Calculated properties

Within r2SCAN-L, AlGa3Ir4 [P4/mmm] is found to have a volume of the unit cell of 111.9 Å³ and a number of atoms in the cell of 8.
Mg3SeTe2 [I-4m2] was studied in LDA, where its volume of the unit cell equals 365.5 Å³ and its number of atoms in the cell equals 12.
Within r2SCAN, NiSiV [P63/mmc] is found to have a unit cell volume of 70.85 Å³, a number of formula units Z of 2 and a volume per atom of 11.81 Å³.
CsHgSbCl6 [P312] was studied in PBEsol, where its cell volume V (9 atoms) equals 315.9 Å³ and its volume per atom equals 35.10 Å³.